Simulation summary

compound & symmetry & method & result \\
\hline
monoclinic Y5Ge2O12 & C2/m, monoclinic & PBEsol & cell volume (Z = 2) 476.6 Å³; volume per atom 12.54 Å³ \\
zinc-blende Sn0.5Ge0.5 & - & MACE-MPA-0 (machine-learned potential) & cell volume 227.8 Å³; number of atoms in the cell 8; volume per atom 28.48 Å³ \\
orthorhombic Mn3As & Cmcm, orthorhombic & r²SCAN+rVV10 & cell volume (Z = 4) 231.5 Å³ \\
rhombohedral ZnHfO3 & R3c, rhombohedral & r²SCAN & cell volume (hexagonal axes, Z = 6) 346.2 Å³ \\
trigonal Pb5Ge3O11 & P3, trigonal & AM05 & cell volume (Z = 3) 999.8 Å³ \\
trigonal Cs3RbCr2Br9 & P-3m1, trigonal & r²SCAN+U+rVV10 & cell volume (15 atoms) 519.1 Å³ \\
trigonal RhCo & P-3m1, trigonal & r²SCAN & cell volume 75.12 Å³; number of formula units Z 3; volume per atom 12.52 Å³ \\
rhombohedral Li5NCl2 & R-3m, rhombohedral & optB88-vdW & cell volume (hexagonal axes) 335.3 Å³; number of atoms in the cell 24 \\
orthorhombic Mg3La3Sc3Cd2In & Imm2, orthorhombic & PBEsol & cell volume 615.4 Å³; number of formula units Z 2 \\
tetragonal NbW2Mo & P4mm, tetragonal & PBEsol & cell volume (4 atoms) 63.99 Å³; volume per atom 16.00 Å³ \\
hexagonal NaBaP & P-62m, hexagonal & PBE & cell volume 260.7 Å³; number of formula units Z 3 \\
monoclinic CaHfPd4P4 & C2/m, monoclinic & MACE-MPA-0 (machine-learned potential) & cell volume 325.2 Å³; number of formula units Z 2 \\
trigonal TiMoS3Se & P3m1, trigonal & LDA & cell volume 107.4 Å³; number of formula units Z 1 \\
monoclinic Tl2Nb3Cl9 & C2/m, monoclinic & r²SCAN+rVV10 & cell volume (56 atoms) 1399 Å³ \\
orthorhombic YbBi2 & Cmcm, orthorhombic & r²SCAN+rVV10 & cell volume 350.9 Å³; number of atoms in the cell 12 \\
monoclinic HfWO5 & Pm, monoclinic & CHGNet 0.3.0 (machine-learned potential) & cell volume (Z = 1) 99.39 Å³; volume per atom 14.20 Å³ \\